First-principles data

Ba2DyNbO6 in Fm-3m, oxygen vacancy, optimal growth conditions for forming the defect by r2SCAN with HSE06 band edges (remark: further charges may be stable; The perfect crystal gains by a distortion that a defect or a carrier set off in another calculation, so it is probably unstable at 0 K, and these numbers are for the undistorted form) → formation energy with Fermi level at valence band top (charge +2) -6.16 eV, formation energy with Fermi level at valence band top (charge +1) -2.69 eV, formation energy with Fermi level at valence band top (charge 0) 1.49 eV
Ca3Ge4 in P63/m, Ca vacancy, site 2a at 0 0 0.25, in the growth that favours it most by r2SCAN with HSE06 band edges → formation energy with Fermi level at valence band top (charge 0) 2.20 eV, formation energy with Fermi level at valence band top (charge -1) 2.22 eV, formation energy with Fermi level at valence band top (charge -2) 2.28 eV
Cd3TeS2 in Fdd2, sulfur antisite on the cadmium site, Wyckoff position 16b at (0.02, 0.08, 0.51), most favourable chemical potential limit for the defect by r2SCAN+rVV10 with HSE06 band edges (remark: further charges may be stable) → formation energy with Fermi level at valence band top (charge +2) 2.08 eV, formation energy with Fermi level at valence band top (charge +1) 2.20 eV, formation energy with Fermi level at valence band top (charge 0) 2.42 eV, formation energy with Fermi level at valence band top (charge -1) 3.63 eV, formation energy with Fermi level at valence band top (charge -2) 5.15 eV
CNAS (Ca3Al3NbSi2O14), lithium-for-calcium substitution, optimal growth conditions for forming the defect by r2SCAN with HSE06 band edges → formation energy with Fermi level at valence band top (charge +2) 1.87 eV, formation energy with Fermi level at valence band top (charge 0) 2.35 eV, formation energy with Fermi level at valence band top (charge -1) 4.18 eV
HoTaO4 in C2/c, N on O's site, site 8f at 0.24 0.47 0.21, in the growth that favours it most by r2SCAN with HSE06 band edges → formation energy with Fermi level at valence band top (charge +3) -2.04 eV, formation energy with Fermi level at valence band top (charge +2) -1.09 eV, formation energy with Fermi level at valence band top (charge 0) 2.40 eV, formation energy with Fermi level at valence band top (charge -1) 4.28 eV
CaMgGe in Pnma, Al on Mg's site, in the growth that favours it most by r2SCAN with HSE06 band edges (remark: further charges may be stable) → formation energy with Fermi level at valence band top (charge +1) 0.12 eV, formation energy with Fermi level at valence band top (charge 0) 0.40 eV
Ba2LaBiO6 in C2/m, Sn on Bi's site, in the growth that favours it most by r2SCAN with HSE06 band edges → formation energy with Fermi level at valence band top (charge +1) 0.43 eV, formation energy with Fermi level at valence band top (charge 0) 1.33 eV, formation energy with Fermi level at valence band top (charge -1) 2.45 eV
Sc11Nb3O24 in P1, iron-for-scandium substitution, Wyck. 1a, frac. coords. 0.53 0.28 0.18, most defect-favoring growth limit by r2SCAN with HSE06 band edges (remark: further charges may be stable) → formation energy with Fermi level at valence band top (charge -3) 13.17 eV
CdBeS2 in Pna2_1, lithium-for-beryllium substitution, optimal growth conditions for forming the defect by r2SCAN with HSE06 band edges → formation energy with Fermi level at valence band top (charge +1) 1.10 eV, formation energy with Fermi level at valence band top (charge 0) 1.22 eV, formation energy with Fermi level at valence band top (charge -1) 1.88 eV
ErPO4 in I41/amd, N on O's site, in the growth that favours it most by r2SCAN with HSE06 band edges → formation energy with Fermi level at valence band top (charge 0) 2.24 eV, formation energy with Fermi level at valence band top (charge -1) 5.13 eV
Ag4HgGe2S7 in Cc, germanium vacancy, Wyck. 4a, frac. coords. 0.35 0.33 0.78, most defect-favoring growth limit by r2SCAN with HSE06 band edges (remark: further charges may be stable) → formation energy with Fermi level at valence band top (charge -4) 7.07 eV
Rh2O3(II)-type Al2O3, manganese-for-aluminum substitution, optimal growth conditions for forming the defect by r2SCAN with HSE06 band edges (remark: further charges may be stable) → formation energy with Fermi level at valence band top (charge +2) -1.66 eV, formation energy with Fermi level at valence band top (charge +1) -2.21 eV, formation energy with Fermi level at valence band top (charge -1) 4.91 eV, formation energy with Fermi level at valence band top (charge -2) 13.37 eV